| crystal | symmetry | method | result |
|---|---|---|---|
| Hf₂Ti₄CN₃ | C2, monoclinic | DFT-r2SCAN | unit cell volume (Z = 2) 250.5 Å³ |
| CdHgZn3Se5 | Imm2 | Stillinger-Weber (force field) | cell volume 494.4 Å³; number of formula units Z 2 |
| BaSrIn₂P₂ | Imma, orthorhombic | DFT-PBEsol | cell volume V 712.1 Å³; number of formula units Z 4; volume per atom 29.67 Å³ |
| Zr₃Mo₃N₄ | R32, rhombohedral | optB88-vdW | cell volume (hexagonal axes) 385.0 Å³; number of formula units Z 3 |
| Mg₂TlAlI₈ | Cmmm, orthorhombic | DFT-PBEsol | conventional cell volume (Z = 2) 880.1 Å³; volume per atom 36.67 Å³ |
| Mg₂Zn₃Sb₄O₁₅ | P3c1, trigonal | DFT-r2SCAN | volume of the unit cell (Z = 2) 520.3 Å³ |
| ZnN | F4̄3m, cubic | DFT-PBEsol | cell volume V (Z = 4) 92.31 Å³ |
| Ca₄Se₃ | R3̄m, rhombohedral | r²SCAN+rVV10 | unit cell volume (hexagonal axes) 601.0 Å³; number of atoms in the cell 21 |